Computed values

Within DFT-r2SCAN, VFeRhPt in Pmmm (remark: doubtful) is found to have a volume of the conventional unit cell (4 atoms) of 54.69 Å³.